Computed values

| Formula | Space group | Theory | Volume of the conventional unit cell (16 atoms) [Å³] | Volume per atom [Å³] |
|---|---|---|---|---|
| Ti3NbC2N2 | Cmmm | AM05 | 159.0 | 9.936 |